Formula & Symmetry & Case & Method & Remark & Result \\
\hline
Si/SiGe (Ge content 40.625%), strained to Si$_{0.59375}$Ge$_{0.40625}$ (001) & - & - & HSE06 with spin–orbit coupling & - & conduction band offset of Si$_{0.59375}$Ge$_{0.40625}$ with respect to Si 0.345 eV; valence band offset of Si with respect to Si$_{0.59375}$Ge$_{0.40625}$ -0.221 eV; theoretical band gap of Si 0.854 eV; theoretical band gap of Si$_{0.59375}$Ge$_{0.40625}$ 0.978 eV \\
Ag$_5$Au$_4$Mg & P$\bar{1}$, #2 & - & DFT-r2SCAN & - & E$_f$ -0.17 eV per atom \\
As$_4$Ni$_3$PdTi$_2$Zr & Pm, #6 & - & DFT-r2SCAN & - & orbital-resolved DOS at E$_F$ for Zr 4d (eV⁻¹ per Zr atom) 0.31; orbital-resolved DOS at E$_F$ for Ti 3d (eV⁻¹ per Ti atom) 0.47; orbital-resolved DOS at E$_F$ for Ni 3d (eV⁻¹ per Ni atom) 0.19; orbital-resolved DOS at E$_F$ for Pd 4d (eV⁻¹ per Pd atom) 0.073; orbital-resolved DOS at E$_F$ for As 4s (eV⁻¹ per As atom) 0.005; orbital-resolved DOS at E$_F$ for As 4p (eV⁻¹ per As atom) 0.064 \\
KAgSe & P4/nmm & neutral K vacancy, 24-atom cell & DFT-r2SCAN & - & mean outward NN displacement Δr around the defect -0.036 Å; maximum host-atom displacement 0.149 Å \\
B$_3$Ca$_4$O$_{10}$Tb & Cm, #8 & - & DFT-r2SCAN & - & second-order elastic constant C$_{44}$ 28.5 GPa; second-order elastic constant C$_{55}$ 46.4 GPa; second-order elastic constant C$_{66}$ 54.2 GPa; second-order elastic constant C$_{15}$ 4.3 GPa; second-order elastic constant C$_{25}$ 0.4 GPa; second-order elastic constant C$_{35}$ 4.5 GPa \\
C$_9$H$_{10}$EuNO$_{12}$ & P$\bar{1}$, #2 & - & r2SCAN+rVV10 & - & incompressibility 29 GPa \\
LiTi$_{63}$ & Fmm2, #42 & - & DFT-r2SCAN & - & density 4.54 g/cm³; energy relative to competing phases 38 meV per atom; E$_{coh}$ 4.60 eV per atom; DOS at E$_F$ 0.80 per eV per atom \\
non-crystalline S-Ge-Se (19 at.% Ge and 6 at.% Se, balance S) & - & - & r2SCAN with HSE06's shift & a learned potential made the glass & refractive index at 1550 nm 2.081 \\
Co$_2$IrNb$_2$Ru$_3$ & Pmm2, #25 & - & SevenNet-0 (machine-learned potential) & - & E$_f$ -0.18 eV per atom \\
BaMgSe$_4$Zr & P4/nbm, #125 & - & DFT-PBEsol & - & theoretical VBM–CBM gap 2.24 eV \\
CrNi9Si2 & P4/mmm & - & DFT-r2SCAN & - & average volume of chromium atoms by Bader partitioning 9.5 Å³; average volume of nickel atoms by Bader partitioning 10.6 Å³; average volume of silicon atoms by Bader partitioning 10.8 Å³ \\
Ce$_2$FHSe$_2$ & P$\bar{6}$m2, #187 & - & DFT-r2SCAN & - & shortest Ce–F distance 2.39 Å; shortest Ce–H distance 2.39 Å; shortest Ce–Se distance 3.10 Å \\
BaMo4O8(PO4)2 & I-42m & O vacancy, site 8i at 0.13 0.13 0.59 & r2SCAN with HSE06 band edges & - & PL band width W(300 K) for electron capture by the +1 state 0.64 eV \\
K$_2$LiPaS$_4$ & P2/m, #10 & - & r2SCAN+rVV10 & - & V$_{zz}$(Li) 0.027 ×10²¹ V/m²; asymmetry parameter of the electric field gradient at Li 0.90; Li quadrupolar coupling constant C$_Q$ (absolute value) 0.026 MHz; highest Li NQR frequency 0.015 MHz; V$_{zz}$(Pa) 27.1 ×10²¹ V/m²; asymmetry parameter of the electric field gradient at Pa 0.81 \\
Rb3KPo2 & P-4m2 & - & DFT-PBEsol & - & effective mass of electrons 0.25 m_e \\
As$_2$Bi$_4$Te$_3$ & P$\bar{3}$m1, #164 & - & r2SCAN+D4 & - & volume per atom 31.4 Å³ per atom \\
Br$_4$CsNaSn & P2$_1$/m, #11 & - & r2SCAN+rVV10 & - & average partial charge on cesium by Bader partitioning 0.85 e; average partial charge on sodium by Bader partitioning 0.87 e; average partial charge on tin by Bader partitioning 1.18 e; average partial charge on bromine by Bader partitioning -0.72 e \\
Na$_5$P$_3$O$_{10}$·6H$_2$O & P$\bar{1}$, #2 & - & r2SCAN+rVV10 & - & average partial charge on sodium by Bader partitioning 0.89 e; average partial charge on hydrogen by Bader partitioning 0.62 e; average partial charge on phosphorus by Bader partitioning 3.85 e; average partial charge on oxygen by Bader partitioning -1.46 e \\
GaO$_5$SbSr & C2/c, #15 & - & DFT-r2SCAN & - & average volume of strontium atoms by Bader partitioning 16.6 Å³; average volume of gallium atoms by Bader partitioning 8.9 Å³; average volume of antimony atoms by Bader partitioning 8.8 Å³; average volume of oxygen atoms by Bader partitioning 14.6 Å³ \\
Cmcm ScSi(111) on F-43m LuNiSb(110) & - & - & r2SCAN+rVV10 & - & shortest distance across the interface 2.24 Å; interface dipole 0.449 eV \\
C$_{14}$H$_{15}$NO$_2$S & P$\bar{1}$, #2 & - & r2SCAN+rVV10 & - & effective mass of electrons 8.60 m_e \\
Ba2Au5Ga5 & Amm2 & - & DFT-r2SCAN & - & average partial charge on barium by Bader partitioning 1.34 e; average partial charge on gold by Bader partitioning -0.89 e; average partial charge on gallium by Bader partitioning 0.35 e \\
As$_4$Pd$_6$Sr & P$\bar{6}$m2, #187 & - & DFT-r2SCAN & metallic, and in good metals electrons carry most of the heat & Pugh's ductility index (B/G) 4.48; longitudinal wave velocity 4.30 km/s; S-wave velocity V$_S$ 1.78 km/s; average sound velocity 2.02 km/s; Debye temperature T$_D$ 232 K; theoretical minimum κ$_L$ 0.65 W m⁻¹ K⁻¹ \\
D011 Al$_3$Ni & - & substitutional zinc impurity at the nickel site ($\mathrm{Zn_{Ni}}$), 1 in 8 & DFT-r2SCAN & - & ΔE$_{sub}$ 2.13 eV \\